Calculated properties

formula	theory	binding energy [meV/Å²]	spacing [Å]	interface dipole [eV]
PtSSe/Mo0.25W0.75Se2 vdW heterojunction	r2SCAN+rVV10	16.00	3.551	0.046
Mo0.75W0.25S2/PtSe2 vdW heterojunction	r2SCAN+rVV10	15.94	3.402	0.048